Computed values

* Fe6Ga (R-3m): r2SCAN, at 300 K with vibrations phonon-corrected volume V at room temperature from the r2SCAN meta-GGA 12.08 Å³ per atom
* Be2Zn5S4Se3 (R3m): DFT (PBEsol) atomic volume 19.0 Å³ per atom
* Fm-3m Pt(110)/Pnnm Bi2O2S(021) interface: r2SCAN+rVV10 (remark: this method failed a lab check: work of separation) work of separation 1.66 J/m^2
* Sc2Cr3O12 (Fmm2): r2SCAN+rVV10 shear modulus 26 GPa, Young's modulus (Y) 61 GPa
* SrLaCuGaO5 (Cc): r2SCAN+U E_above_hull 3 meV per atom, ρ_calc 5.95 g/cm^3
* Cr3Fe3SiAs2 (P-62m): r2SCAN meta-GGA formation energy from the elements -0.17 eV atom⁻¹
* ThRu (Cmcm): r2SCAN meta-GGA real dielectric function ε1(633 nm) 1.9, imaginary part of the dielectric function at 633 nm 27
* Ca3Co4P4 (I-43m): r2SCAN meta-GGA (remark: metallic, and in good metals electrons carry most of the heat) bulk/shear modulus ratio 1.66, longitudinal wave velocity 6.90 km/s, transverse elastic wave velocity vt 3.99 km/s, vm 4.42 km/s, θ_Debye 530 K, minimum lattice contribution to the thermal conductivity 1.3 W/(m·K)
* CsNa2BiCl6 (R3): r2SCAN+rVV10 E_above_hull 35 meV per atom, cohesive energy 3.18 eV atom⁻¹, ρ_calc 3.42 g/cm^3, formation energy with SOC -1.786 eV atom⁻¹
* YNi4Ga (Cmmm): r2SCAN meta-GGA orbital-resolved DOS at EF for Y 4d (eV⁻¹ per Y atom) 0.33, orbital-resolved DOS at EF for Ni 3d (eV⁻¹ per Ni atom) 0.47, orbital-resolved DOS at EF for Ga 4s (eV⁻¹ per Ga atom) 0.041, orbital-resolved DOS at EF for Ga 4p (eV⁻¹ per Ga atom) 0.24
* P63/mmc Ta4AlC3(0001) deposited on I4/mmm RbAgO(110): r2SCAN+rVV10 with HSE06 band edges (remark: this method failed a lab check: a barrier's change between two metals on one substrate) electron injection barrier 0.75 eV, hole injection barrier 2.13 eV
* SiAlON glass (30 at.% Si, 12.2 at.% Al, 16.8 at.% O and 41 at.% N): r2SCAN+rVV10 (remark: a learned potential made the glass) minimum thermal conductivity at room temperature (Cahill-Pohl model) 1.5 W/(m·K), Cahill minimum lattice thermal conductivity κ_min at high temperature 2.2 W/(m·K), vL 9.16 km/s, transverse sound velocity vt 5.26 km/s
* Fe2CoNi (Pmmm): SevenNet-l3i5 (machine-learned potential) atomic volume 11.4 Å³ per atom
* LaNiSn (P63/mmc): HSE06 hybrid DFT bulk modulus B 65 GPa
* Na6ZnF12 (R-3): r2SCAN meta-GGA formation energy from the elements -2.27 eV atom⁻¹
* Pr5Tl3 (I4/mcm): r2SCAN meta-GGA nearest-neighbour Pr–Pr distance 3.18 Å, nearest-neighbour Tl–Tl distance 3.18 Å, NN Pr–Tl separation 3.28 Å
* Ba4Pd2Ag5 (P2/m): r2SCAN meta-GGA orbital-resolved DOS at EF for Ba 5d (eV⁻¹ per Ba atom) 0.49, orbital-resolved DOS at EF for Pd 4d (eV⁻¹ per Pd atom) 0.13, orbital-resolved DOS at EF for Ag 4d (eV⁻¹ per Ag atom) 0.023
* Ag5Au5Sn2 (C2/m): r2SCAN meta-GGA total DOS at the Fermi energy calculated with SOC 0.29 per eV per atom
* NiIr5Ga4 (P4/mmm): r2SCAN meta-GGA site-projected magnetic moment of Ni 1.05 Bohr magnetons
* Ti2Rh3Zn (P4/mmm): r2SCAN meta-GGA Bader partial charge averaged over Ti sites 1.52 e, Bader partial charge averaged over Rh sites -1.12 e, Bader partial charge averaged over Zn sites 0.32 e
* CaLa12Ni6 (Im-3): r2SCAN meta-GGA number of electrons per f.u. not assigned to any atom 0.50
* Ru2Rh3 (C2/m): r2SCAN meta-GGA NN Ru–Rh separation 2.65 Å
* Mg6AuAl2 (P-62m): r2SCAN meta-GGA absorption cross section per unit volume of a small sphere in water from 400 to 700 nm 7.4 μm²/μm³, absorption cross section per unit volume of a small sphere in water from 700 to 1350 nm 2.0 μm²/μm³
* Ti2Ge (P-62m): r2SCAN meta-GGA Tc with μ* = 0.10 0.00 K, Tc with μ* = 0.16 0.00 K